Computed values

r²SCAN predicts that Hf3Zr3Sn2 (space group #47) has a calculated band gap with spin-orbit coupling of 0.00 eV.
r²SCAN predicts that Ta3V3Sn2 (space group #25) has a net moment of 0.0 μB per atom.
r2SCAN+rVV10 with HSE06 band edges gives a chlorine vacancy defect (Vac_Cl) in antifluorite dipotassium hexachloroplatinate (space group #225) a unpaired electrons (charge +1) of 0.00, a unpaired electrons (charge 0) of 1 and a unpaired electrons (charge -1) of 0.00.
PBEsol gives the (110) surface of Ti2CuSb3 (space group P-4m2) a surface energy of 1.1 J/m².
GW (G0W0 from r2SCAN) predicts that Na3InP2O8 (space group C2/m) has a calculated widest gap near the Fermi level of 6.368 eV and a calculated gap between filled and empty levels of 6.368 eV.
r²SCAN gives Mg2Ni3P (space group #194) a states at the Fermi level per eV per atom of its element (Ni 3d) of 0.76 and a states at the Fermi level per eV per atom of its element (P 3p) of 0.55.
r²SCAN predicts that Cu3AsTe4 (space group Pmn21) has a density of 6.09 g/cm³, an energy above competing phases of 18 meV/atom, a cohesive energy of 3.01 eV/atom and a states at Fermi level of 0.41 per eV per atom.
r²SCAN gives HfV5Ga6 (space group #65) a volume of 15 Å³ per atom.
r2SCAN+U predicts that Fe23O25 (space group P-1) has an energy of formation of -1.5 eV per atom.
r2SCAN+rVV10 gives a-Si:H (46 at.% H, mass density 1.704 g cm⁻³) (remark: a learned potential made the glass) a Cahill-Pohl minimum thermal conductivity at 300 K of 0.93 W/(m K), a Cahill-Pohl minimum thermal conductivity at high temperature of 1.0 W/(m K), a longitudinal speed of sound of 5.38 km/s and a transverse speed of sound of 3.08 km/s.
r²SCAN gives the Ir3Mo/amorphous ZrO2 interface (remark: a learned potential made the glass) a work function of the parted electrode of 4.705 eV and a unrelaxed work of separation of 2.513 J/m².
r2SCAN+rVV10 with HSE06 band edges predicts that a tellurium vacancy defect (Vac_Te) in Cu2HgSiTe3S (space group #8) (under growth conditions most conducive to the defect, on the 2a site at (0.64, 0, 0.19)) has a formation energy with Fermi level in mid gap of 1.43 eV.
LDA gives Sn2Ge2STe3 (space group #160) (-1.5% biaxial strain parallel to (0001)) an energy relative to the unstrained cell of 3.464 meV/atom and a mean in-plane stress, positive in tension of -1.399 GPa.
HSE06 predicts that K2PdF3Cl (space group Amm2) has a calculated smallest direct gap of 3.397 eV.
HSE06 gives Zr3TiO8 (space group P-43m) an energy of formation of -3.5 eV per atom.
r²SCAN predicts that MgRh2B2 (space group #70) has a states at the Fermi level per eV per atom of its element (Rh 4d) of 0.054 and a states at the Fermi level per eV per atom of its element (B 2p) of 0.073.